First-principles data

C22H22O4 in P-1, triclinic | r2SCAN+rVV10 shifted to the HSE06 gap | direct optical absorption onset E_onset at 1 μm⁻¹: 3.17 eV | computed optical absorption onset relative to Eg: 0.20 eV | direct optical absorption onset E_onset at 10 μm⁻¹: 3.24 eV | direct optical absorption coefficient α at λ = 589 nm: 0.00 per μm | η_max of an ideal 0.5 μm thick solar cell (direct transitions only): 2.6 %
BiCdFO2 in P2_1/m, monoclinic | r2SCAN+rVV10 shifted to the HSE06 gap | direct optical absorption onset E_onset at 1 μm⁻¹: 3.96 eV | computed optical absorption onset relative to Eg: 0.09 eV | direct optical absorption onset E_onset at 10 μm⁻¹: 4.59 eV | direct optical absorption coefficient α at λ = 589 nm: 0.00 per μm | η_max of an ideal 0.5 μm thick solar cell (direct transitions only): 0.0 %